Calculations on a vacancy on the F sublattice neighboring a La dopant on a Ca site in calcium fluoride (Fm-3m, cubic) with PBE0 (remark: La_Ca–v_F(+2) is lower with its parts further apart) yield an E_bind ((La(Ca)-V(F))^{••} formed from La(Ca)^{•} + V(F)^{•}, energy cost of separating the pair) of -0.89 eV.

With PBE0, we obtain for H in an interstitial position neighboring a S dopant on an O site in alpha-quartz silicon dioxide (P3221, trigonal) an E_bind ((S(O)-H(i))^{•} formed from S(O)^{×} + H(i)^{•}, energy cost of separating the pair) of 0.37 eV and an E_bind ((S(O)-H(i))′ formed from S(O)^{×} + H(i)′, energy cost of separating the pair) of 0.57 eV.